First-principles data

DFT (PBEsol) gives Cu2FeSnSe4 (copper iron tin selenide) (I-42m, No. 121) (remark: not the ground state) a total spin moment per formula unit of 3.62 μB.